DFT results

Task: estimate the r²SCAN and r²SCAN+rVV10 result for triclinic BaBi2F12 (P-1, #2).
Answer: static permittivity 7.1

Task: estimate the DFT (PBEsol) result for tetragonal MgBeGe2P4 (I-4, #82) (-3.6% biaxial strain in the (001) plane, other dimensions held) (remark: doubtful).
Answer: static permittivity 12.3

Task: estimate the DFT (r2SCAN) result for orthorhombic SrAg6O4 (Pnna, #52).
Answer: static permittivity 13.0

Q: What does r²SCAN+D3(BJ)-ATM give for BaCdOS (P63mc)?
A: The static permittivity is 10.7.

Task: estimate the r²SCAN and r²SCAN+rVV10 result for rhombohedral GeP2S6 (R3, #146).
Answer: static permittivity 12.1

Task: estimate the DFT (r2SCAN) result for monoclinic LaAlS2 (P2_1/m, #11).
Answer: static permittivity 33.9

Q: What does r²SCAN+U and HSE06 give for triclinic Mg2Cr2O7 (P-1, #2)?
A: The static permittivity is 8.7.

Q: What does r²SCAN+U and HSE06 give for monoclinic TiV2O6 (Cm, #8)?
A: The static permittivity is 30.3.

Task: estimate the r²SCAN and r²SCAN+rVV10 result for Rb2Te (P63/mmc).
Answer: static permittivity 10.3

Q: What does DFT (r2SCAN) give for tetragonal Na6PbO5 (I4mm, #107)?
A: The static permittivity is 8.2.

Q: What does r²SCAN+D4 give for trigonal RaInO6I (P312, #149) (on the lattice of RaAlO6I)?
A: The static permittivity is 10.7.

In the lab, Ba3MgNb2O9 (P-3m1) shows a static permittivity of 32 (perovskite, ceramic, at about 10 GHz).
Task: estimate the DFT (PBEsol) result for Ba3MgNb2O9 (P-3m1).
Answer: static permittivity 41.0

Q: What does DFT (r2SCAN) give for triclinic In2AlGaSe6 (P1, #1)?
A: The static permittivity is 10.4.

Q: What does DFT (r2SCAN) give for tetragonal Ti2Pt2AlSb (I-42d, #122)?
A: The static permittivity is 23.8.

Task: estimate the DFT (r2SCAN) result for orthorhombic CuGa2AsSe2 (Cmc2_1, #36).
Answer: static permittivity 15.4

Task: estimate the DFT (r2SCAN) result for cubic RbCaIrH6 (F-43m, #216).
Answer: static permittivity 12.8

As measured, KCl (Fm-3m) has a static permittivity of 4.75 (sylvite, at 400 MHz).
Q: What does r²SCAN and r²SCAN+rVV10 give for rock-salt KCl (Fm-3m)?
A: The static permittivity is 4.5.

Q: What does DFT (PBEsol) give for wurtzite-derived Mg2PN3 (-1% uniaxial strain along [001])?
A: The static permittivity is 9.8.

Task: estimate the DFT (PBEsol) result for monoclinic Zn3PI3 (Pm, #6).
Answer: static permittivity 9.3

Task: estimate the DFT (PBEsol) result for monoclinic Cs2TiF4Cl2 (C2/m, #12).
Answer: static permittivity 6.1

Task: estimate the DFT (PBEsol) result for KAgF6 (R-3m) (at 4.5 GPa).
Answer: static permittivity 5.2

Task: estimate the r²SCAN and HSE06 result for monoclinic CuGeTeO6 (C2/c, #15).
Answer: static permittivity 10.4

Q: What does DFT (r2SCAN) give for Cs5H3F2 (C2/m)?
A: The static permittivity is 8.7.

Q: What does DFT (PBEsol) give for trigonal KMgTeI (P3m1, #156)?
A: The static permittivity is 6.8.

Task: estimate the r²SCAN and r²SCAN+rVV10 result for monoclinic zirconium pentatelluride (ZrTe5) (Cm, #8).
Answer: static permittivity 79.0

Q: What does DFT (r2SCAN) give for orthorhombic lithium zinc phosphate (LiZnPO4) (Pna2_1, #33)?
A: The static permittivity is 5.5.

Q: What does DFT (PBEsol) give for CaBeAsH (P3m1)?
A: The static permittivity is 15.1.

Q: What does DFT (PBEsol) give for monoclinic Sc4Se3STe2 (C2, #5) (+2% biaxial strain in the (010) plane) (remark: doubtful)?
A: The static permittivity is 25.2.

Q: What does DFT (r2SCAN) give for RhAsTe (P213) (remark: doubtful)?
A: The static permittivity is 26.8.

Task: estimate the DFT (r2SCAN) result for triclinic TiNbSbO6 (P-1, #2).
Answer: static permittivity 45.8

Task: estimate the DFT (PBEsol) result for rhombohedral KMg2BO3Cl2 (R32, #155).
Answer: static permittivity 4.6

Q: What does r²SCAN and r²SCAN+rVV10 give for vacancy-ordered double perovskite cesium hexachlorostannate?
A: The static permittivity is 5.0.